DFT results

Pt/Ga<sub>2</sub>AsP(110) Schottky junction
functional: r²SCAN
areal energy density of the interface: -0.90 J m-2

tetragonal TiSb<sub>2</sub>(110)/α-SnWO<sub>4</sub>(010)
functional: r²SCAN+rVV10 with HSE06 band edges
remark: this method failed a lab check: a barrier's change between two metals on one substrate
barrier height Φ<sub>Bn</sub>: 0.68 eV
barrier height Φ<sub>Bp</sub>: 1.10 eV

CoPd<sub>4</sub>Cu [P4/mmm]
functional: r²SCAN + spin-orbit coupling
net spin magnetization: 0.41 T

NbAg<sub>2</sub>Zn<sub>3</sub> [P4/mmm]
functional: r²SCAN
bulk modulus K: 120 GPa